First-principles data

W3NbS7Se in P3m1 by rev-vdW-DF2 → volume of the unit cell (Z = 1) 223.3 Å³
FeCr2S4 (iron chromium sulfide) in C2/m by r2SCAN-L → volume of the unit cell (Z = 2) 191.6 Å³
Zr-Cu-Zn compound Zr4CuZn in I422 by DFT (r2SCAN) → volume of the unit cell (Z = 2) 234.1 Å³
GaP (gallium phosphide) by DFT-PBE → volume of the unit cell 170.4 Å³, number of atoms in the cell 8